Simulation summary

Within r2SCAN, Mn3Ga in No. 25 (at 4 GPa) is found to have a crystal density of 6.923 g/cm3, a mean NN distance of 2.686 Å and a closest interatomic contact involving gallium of 2.682 Å. In the lab, Mn3Ga (tetragonal, I4/mmm) at ambient pressure shows a density of 7184 kg/m³ (300 K, from X-ray cell).

CrRh3 in Pm-3m (+1% biaxial strain in the (001) plane) was studied in PBEsol, where its crystal density equals 11.33 g/cm3, its mean NN distance equals 2.646 Å, its shortest Rh nearest-neighbour distance equals 2.646 Å, its longest center-to-vertex distance in the Rh coordination polyhedron equals 2.670 Å and its out-of-plane strain normal to (001) equals -0.839 %.

Within HSE06+D3, C6H12Cl2HgN4Se3 in No. 2 is found to have a crystal density of 2.815 g/cm3, a mean NN distance of 1.319 Å, a cell length a of 8.184 Å, a unit-cell parameter b of 8.419 Å, a unit cell dimension c of 12.37 Å and a first-shell ⟨d⟩ at the Se site of 1.828 Å.

Within r2SCAN, Cu(BF4)F in C2/c is found to have a crystal density of 3.29 g/cm3, an E_compound − E_competing phases of -27 meV per atom and a cohesive energy of the solid of 4.56 eV/atom.

Within r2SCAN, Sc3Ti2Si3 in No. 193 is found to have a crystal density of 3.69 g/cm3, an E_compound − E_competing phases of 13 meV per atom, a cohesive energy of the solid of 5.22 eV/atom and a density of states at the Fermi level of 0.67 per eV per atom.

Sr4BiSbN in No. 63 was studied in r²SCAN+rVV10, where its crystal density equals 5.25 g/cm3.

magnesium boronitride in No. 123 (started as Pmmm) was studied in r2SCAN, where its crystal density equals 2.798 g/cm3, its mean NN distance equals 1.751 Å, its cell length a equals 3.085 Å, its unit cell dimension c equals 7.842 Å and its closest interatomic contact involving magnesium equals 2.017 Å. In experiments on Mg3BN3 (hexagonal, Mg3BN3(I), low-pressure phase, P63/mmc), the density is 2.4 g/cm³ (calculated from lattice parameters).

CaHf4N6 in No. 63 was studied in PBEsol, where its crystal density equals 10.18 g/cm3 and its E_compound − E_competing phases equals -8 meV per atom.